First-principles data

- Sc2RuSi2 (C2/m): r²SCAN superconducting temperature at other mu star (0.10) 1.2 K, superconducting temperature at other mu star (0.16) 0.20 K
- PdCoP (P4/nmm): r²SCAN superconducting temperature at other mu star (0.10) 0.00 K, superconducting temperature at other mu star (0.16) 0.00 K
- Pd2Sr3P4 (C2/m): r²SCAN superconducting temperature at other mu star (0.10) 5.3 K, superconducting temperature at other mu star (0.16) 2.7 K
- Sr2CuO4 (I4/mmm): r²SCAN superconducting temperature at other mu star (0.10) 0.00 K, superconducting temperature at other mu star (0.16) 0.00 K